First-principles data

sodium indate (NaInO2) [R-3m] by r²SCAN+rVV10 → magnetic moment 0.00 μB/formula unit
TaMn2Si [Fm-3m] by optB86b-vdW → total magnetic moment per formula unit 0.94 μB
Cs2FeSnF6 [Immm] by r²SCAN+U → net magnetic moment 0.00 μB per formula unit
Li5N [Pmma] by r2SCAN meta-GGA → total spin moment per formula unit 0.00 μB
Ba2CdPtO4 [P4/mmm] by r2SCAN meta-GGA → magnetic moment per formula unit 0.00 μB
YGaS2 [R3m] by r2SCAN meta-GGA → net magnetic moment 0.00 μB per formula unit
Tl2CaO2 [R-3m] by r²SCAN+rVV10 → net moment per formula unit 0.00 μB
NiCo2Pt [P4/mmm] by mBEEF → magnetic moment 5.16 μB per formula unit